With r2SCAN, we obtain for hafnium copper silicide (Hf3Cu4Si4) in Immm, orthorhombic a mean Bader atomic volume of hafnium of 13.8 Å^3, a mean Bader atomic volume of copper of 12.9 Å^3 and a mean Bader atomic volume of silicon of 16.7 Å^3.

Calculations on hexagonal V2AlC(0001) on top of rhombohedral GaF3(0001) with r2SCAN+rVV10 yield a minimum distance across the interface d_min of 2.05 Å and an interface dipole (ID) of -1.92 eV.

Calculations on intermetallic HfTiBi in Pnma, orthorhombic with r2SCAN yield a N(EF) with SOC of 0.53 per eV per atom.

Calculations on praseodymium ytterbium sulfide (PrYbS3) in Cmcm, orthorhombic (at 600 kelvin) with r2SCAN yield a phonon frequency below which 50% of the heat is carried of 48 cm^-1 and a phonon frequency below which 90% of the heat is carried of 125 cm^-1.

Calculations on calcium lanthanum iron carbide (Ca3LaFe4C4) in I4mm, tetragonal with SevenNet-0 (machine-learned potential) (remark: without LO-TO splitting) yield an ω_max(Γ) of 480 cm^-1.

With r2SCAN, we obtain for thallium calcium fluoride (Tl2CaF4) in I4/mmm, tetragonal an electron effective mass in the ab plane of 0.46 m₀ and a me* along c of 1.0 m₀.

Calculations on intermetallic Hf2RuRh in Fm-3m, cubic with r2SCAN yield a N_5d(EF) of Hf in states/(eV·Hf atom) of 0.58, a N_4d(EF) of Ru in states/(eV·Ru atom) of 0.54 and a N_4d(EF) of Rh in states/(eV·Rh atom) of 0.91.

With r2SCAN, we obtain for Nb2V3Rh in P63/mmc a principal EFG component Vzz at the Nb site of -0.96 ×10²¹ V/m², an asymmetry parameter η of the Nb EFG tensor of 0.00, a modulus of the niobium nuclear quadrupole coupling e²Qq/h of 7.47 MHz, a highest Nb NQR frequency of 1.24 MHz, a principal EFG component Vzz at the V site of -2.80 ×10²¹ V/m² and an asymmetry parameter η of the V EFG tensor of 0.43.

Calculations on intermetallic TiV2Mo5 in I4/mmm, tetragonal with r2SCAN yield an interband contribution to ε2 at 3 eV of 21 and an interband contribution to ε2 at 5 eV of 15.

With r2SCAN+rVV10 shifted to the HSE06 gap, we obtain for TaCs2SI5 in I4mm, tetragonal a static index of refraction (electronic only) of 2.19, a high-frequency dielectric constant of 4.81, an optical constant n at 589 nm of 2.48, a Δn (long-wavelength limit) of 0.056, an optical birefringence at 589 nm of 0.254 and a photon energy at which the direct absorption coefficient reaches 1 μm⁻¹ of 2.16 eV.

With LDA, we obtain for a 2D sheet of CaSb2F12 in P-1, triclinic (1 monolayer) a surface ionisation energy of 10.83 eV.

Calculations on Cmcm Fe3Al2Si4(010) on Im-3m Li(100) with r2SCAN+rVV10 yield a separation work of 2.27 J m⁻², a minimum distance across the interface d_min of 2.41 Å and a work function difference (film minus the substrate) of 2.08 eV.

With r2SCAN, we obtain for potassium nickel fluoride (KNiF5) in P21, monoclinic a lattice thermal conductivity along the most conductive direction at room temperature (BTE, r2SCAN) of 1.39 W m-1 K-1.

Calculations on barium magnesium antimonide (BaMg2Sb2) in P-3m1, trigonal with r2SCAN+rVV10 with HSE06 band edges yield a p-type pinning level above the valence band edge of -0.13 eV and an n-type doping limit below the CBM of -0.54 eV.

Calculations on Co6Ni5Ir in Cmmm with r2SCAN yield a V/N of 11.0 Å^3/atom.

Calculations on the point defect S_{Cl} in Sr2CN2Cl2 in C2/m, monoclinic (growth conditions giving the lowest defect formation energy) with r2SCAN with HSE06 band edges yield a formation energy with the Fermi level at midgap of 1.51 eV.

Calculations on Y3Ag4Ga4 in Immm with r2SCAN yield a ratio of absorption cross-section to particle volume for a small sphere suspended in water at wavelengths of 400 to 700 nm of 22 μm²/μm³ and a ratio of absorption cross-section to particle volume for a small sphere suspended in water at wavelengths of 700 to 1350 nm of 6.3 μm²/μm³.

With r2SCAN shifted to the HSE06 gap, we obtain for zinc(II) oxide (ZnO) in R3m, rhombohedral a calculated offset of the absorption onset above the band gap of 0.01 eV, a photon energy at which the direct absorption coefficient reaches 10 μm⁻¹ of 3.11 eV, a direct optical absorption coefficient α at λ = 589 nm of 0.00 per μm and an ideal solar cell efficiency for a 0.5 μm thick absorber with direct absorption only of 12.9 %.

Calculations on intermetallic LaCu2Zn3 in P6/mmm, hexagonal with SevenNet-l3i5 (machine-learned potential) yield a polycrystalline shear modulus in the Voigt-Reuss-Hill approximation of 29.42 GPa, a modulus of elasticity (Hill average) of 78.38 GPa, an elastic constant C11 of 111.6 GPa, an elastic constant C12 of 56.25 GPa, an elastic constant C13 of 60.33 GPa and an elastic constant C33 of 124.1 GPa.

With r2SCAN, we obtain for amorphous ZrO2 covered by Zr3Fe (remark: a learned potential made the glass) a work function of the separated electrode of 3.513 eV and a work of adhesion Wad for rigid separation of 3.796 J m⁻².

With r2SCAN, we obtain for rhodium tin telluride (Rh4Sn3Te) in Pm, monoclinic an elastic tensor component C44 of 59.4 GPa, an elastic tensor component C55 of 87.3 GPa, an elastic tensor component C66 of 92.8 GPa, an elastic tensor component C15 of 2.8 GPa, an elastic tensor component C25 of -1.6 GPa and an elastic tensor component C35 of -1.9 GPa.

With PBEsol, we obtain for NbVIr10 in C2/m (on the lattice of ZrNbIr10) a density of states N(E) averaged over approximately EF ± 0.4 eV of 0.760 states/eV per atom, a polycrystalline shear modulus in the Voigt-Reuss-Hill approximation of 196.2 GPa, a modulus of elasticity (Hill average) of 482.2 GPa, a Poisson's ratio (Hill) of 0.229, a vL (polycrystal) of 5.350 km s⁻¹ and a polycrystalline shear wave velocity of 3.173 km s⁻¹.

Calculations on IrSbTe in P213, cubic with HSE06 with spin–orbit coupling yield a carrier concentration n = p in the undoped material at 600 K of 6.8e+14 cm^-3 and a carrier concentration n = p in the undoped material at 900 K of 7.9e+16 cm^-3.

Calculations on calcium platinum silicide (CaPt2Si4) in Pnma, orthorhombic with r2SCAN yield a resistivity–mean free path product along the worst axis of 81.3 ×10⁻¹⁶ Ω m².